Computed values

At the r²SCAN level, Sc2CoPt in P4/mmm, no. 123 shows a logarithmic volume derivative of the magnetic moment of 1.56 and a B of 126 GPa.

According to r²SCAN, Ta3S4 in C2/m, no. 12 has a logarithmic volume derivative of the magnetic moment of 9.32 and a B of 121 GPa.

At the r²SCAN level, Ti3MoGa2 in P4/mmm, no. 123 shows a logarithmic volume derivative of the magnetic moment of 10.3 and a B of 139 GPa.

At the r²SCAN level, Hf3ZrN3 in I-43m, no. 217 shows a logarithmic volume derivative of the magnetic moment of 5.74 and a B of 221 GPa.